Simulation summary

formula; space group; method; result
Ba2WMo3P4; P42/mcm, no. 132; GGA-PBE; "conventional cell volume (20 atoms) 420.4 Å³; volume per atom 21.02 Å³"
pyrochlore Y2Zr2O7; -; r2SCAN+D3(BJ); "conventional cell volume 1146 Å³; number of formula units Z 8"
La2Ni3Ru3B4; P6/mmm; r²SCAN; "conventional cell volume (12 atoms) 152.2 Å³; volume per atom 12.68 Å³"
Hg3ZnSeTe3; Pmm2; GAM; "conventional cell volume 285.6 Å³; number of atoms in the cell 8"
CoWCl5; C2/m; r2SCAN+U+rVV10; "conventional cell volume 641.5 Å³; number of formula units Z 4"
MgNiSi2; Cmcm, no. 63; GGA-PBEsol; conventional cell volume (16 atoms) 221.3 Å³
Pd7Sb; Fm-3m, no. 225; r²SCAN; "conventional cell volume 496.6 Å³; number of formula units Z 4"
Co5Al4Pb; P4/mmm, no. 123; LDA; "conventional cell volume (Z = 1) 119.7 Å³; volume per atom 11.97 Å³"
MoPt3Zn2; P4/mmm, no. 123; PET-OMat-S (machine-learned potential); conventional cell volume (Z = 1) 89.42 Å³
TiCoGe; P63/mmc, no. 194; MACE-MPA-0 (machine-learned potential); "conventional cell volume 81.83 Å³; number of formula units Z 2"
InAl4AsSb4; R3m; r²SCAN; "conventional cell volume (hexagonal axes, 30 atoms) 875.4 Å³; volume per atom 29.18 Å³"
Cr2Ni3Rh3; Pmmm; r²SCAN; conventional cell volume (Z = 1) 99.52 Å³